Calculated properties

Compound, Space group, Method, Volume of the unit cell [Å³], Number of atoms in the cell
AuSb3O6, P2/m, r²SCAN, 152.1, 10